Calculated properties

WC predicts that rock-salt LiCl in Fm-3m has a unit cell volume (8 atoms) of 131.1 Å³ and a volume per atom of 16.39 Å³.